Computed values

With DFT (r2SCAN), we obtain for CuPdF4 in C2/m a shear elastic modulus of 23 GPa and a Young's modulus of 64 GPa.
Calculations on HfMo2O8 in P-31c with r²SCAN+rVV10 yield a shear elastic modulus of 19.4 GPa, a Young's modulus of 49.2 GPa, a ν of 0.27, a density of 4.96 g/cm^3, a bulk modulus (K) of 27.5 GPa and an A_U of 1.7.
With DFT (r2SCAN), we obtain for Hf2ZrIr2In3 in Amm2 a shear elastic modulus of 62.8 GPa, a Young's modulus of 164 GPa, a ν of 0.31, a density of 12.3 g/cm^3, a bulk modulus (K) of 139 GPa and an A_U of 0.44.
With DFT (r2SCAN), we obtain for barium fluosilicate (BaSiF6) in Fm-3m a shear elastic modulus of 16.5 GPa, a Young's modulus of 44.5 GPa, a ν of 0.35, a density of 2.95 g/cm^3, a bulk modulus (K) of 48.3 GPa and an A_U of 11. In experiments on BaSiF6 (rhombohedral, R-3m), the density is 4.29 g/cm³.